First-principles data

DFT-HSE06 run on rhombohedral AlLaO₃ [R3̄c], Sr_La–Sr_La complex finished: binding energy (neutral defects, energy cost of separating the pair) = 0.29 eV